DFT results

compound  symmetry  theory  result
W3Se5S  Cmc21  HSE06+D3  cell volume (36 atoms) 669.2 Å³; volume per atom 18.59 Å³
C7H8Cl2O4  C2  r2SCAN+D3(BJ)-ATM  volume of the conventional unit cell (Z = 4) 947.4 Å³; volume per atom 11.28 Å³
RbNaCdSe2  Cccm  GGA-PBEsol  unit cell volume 586.0 Å³; number of formula units Z 4
CoPtNi2Al4  P4mm  SevenNet-0 (machine-learned potential)  cell volume V 101.0 Å³; number of formula units Z 1; volume per atom 12.62 Å³
half-Heusler ZrIrAs  -  r²SCAN  unit-cell volume 229.6 Å³; number of atoms in the cell 12
2H-carborundum  P63mc  GFN1-xTB (tight binding)  conventional cell volume (Z = 2) 45.27 Å³
In6Mo7N14  P63/m  r²SCAN  unit cell volume 625.3 Å³; number of formula units Z 2; volume per atom 11.58 Å³
Mn2VGa  Fm-3m  r²SCAN  unit-cell volume 221.6 Å³; number of formula units Z 4; volume per atom 13.85 Å³
Mg3CoCr8O16  Cm  PBE+U  volume of the conventional unit cell (56 atoms) 607.6 Å³
CaCd2P2  P-3m1  GGA-PBEsol  cell volume 108.7 Å³; number of atoms in the cell 5; volume per atom 21.74 Å³
BaSrAu4O8  I-4  PBE+D3  unit cell volume 426.2 Å³; number of formula units Z 2
AgSbO2  Pmc21  GGA-PBE  unit-cell volume (8 atoms) 124.0 Å³
Cs2Pt3S4  Fmmm  r²SCAN  unit cell volume 986.3 Å³; number of atoms in the cell 36; volume per atom 27.40 Å³
BeCd2SeTe2  Imm2  PET-OMat-S (machine-learned potential)  unit-cell volume (12 atoms) 350.2 Å³
C10H10Br2N2Pd  C2/m  rVV10  unit cell volume 589.9 Å³; number of formula units Z 2
Zr2As2TeSe  Imm2  MS-B86bl  volume of the unit cell 260.2 Å³; number of formula units Z 2